DFT results

At the r2SCAN level, tetragonal Li₄Zn₃Pb (space group #122) shows a unit cell volume of 509.8 Å³, a number of formula units Z of 4 and a volume per atom of 15.93 Å³.
At the PET-MAD-S 1.6 (machine-learned potential) level, monoclinic InAl₃P₂As₂ (space group #8) shows a unit-cell volume of 366.9 Å³ and a number of formula units Z of 2.
At the optB88-vdW level, cubic SiH₄ (space group #217) shows a conventional cell volume of 131.8 Å³ and a number of atoms in the cell of 10.
At the r2SCAN level, tetragonal Li₂HgSb (space group #129) shows a cell volume of 165.0 Å³ and a number of formula units Z of 2.
At the r2SCAN+rVV10 level, monoclinic PtPdSe₄ (space group #14) shows a unit cell volume (Z = 2) of 269.5 Å³.
According to LDA, trigonal Sc₂Sn₃N₄ (space group #164) has a cell volume (9 atoms) of 123.5 Å³ and a volume per atom of 13.72 Å³.
At the r2SCAN level, Al2PSb (space group Pm) shows a conventional cell volume of 295.1 Å³, a number of formula units Z of 3 and a volume per atom of 24.59 Å³.
According to r2SCAN+U, monoclinic Li₂Ni(CO₃)₂ (space group #14) has a unit cell volume of 220.2 Å³ and a number of formula units Z of 2.
At the PBEsol level, monoclinic RbHSe (space group #11) shows a unit cell volume (Z = 2) of 168.6 Å³.
At the MACE-MPA-0 (machine-learned potential) level, cubic RbKNaSb (space group #216) shows a unit-cell volume (Z = 4) of 552.6 Å³.
According to PET-MAD-S 1.6+D3(BJ) (machine-learned potential), PN2F5 (space group P1) has a unit cell volume of 122.6 Å³ and a number of atoms in the cell of 8.
At the r2SCAN level, hexagonal HfNiSb (space group #187) shows a unit-cell volume (Z = 1) of 54.57 Å³.